First-principles data

Q: What does r2SCAN+rVV10 give for Cu2MoS4 in P-42m?
A: The volumetric mass density is 3.93 g/cm^3 and the cohesion energy is 4.31 eV atom⁻¹.